Simulation summary

r2SCAN run on orthorhombic ZrRhPdAu (space group Pmmm) finished: lowest optical phonon frequency at Γ (imaginary shown as negative) = 113.4 cm⁻¹